We ran PBEsol on Ba$_3$Ni [Cmmm] (remark: without LO-TO splitting) and found that its ω$_{max}$(Γ) is 121 cm⁻¹. When HfGeO$_4$ [Pmmn] is calculated with PET-OMat-S (machine-learned potential) (remark: without LO-TO splitting), the ω$_{max}$(Γ) is 754 cm⁻¹. We ran r2SCAN+D3(BJ) on CuSeO$_3$ [P$\bar{1}$] (remark: not the ground state; without LO-TO splitting) and found that its ω$_{max}$(Γ) is 806 cm⁻¹. We ran r2SCANh on SrGa$_2$As$_2$O [R3m] (remark: without LO-TO splitting) and found that its ω$_{max}$(Γ) is 666 cm⁻¹.